La2CrO2Se2 (P-1) by HSE06 -> theoretical VBM–CBM gap 2.1 eV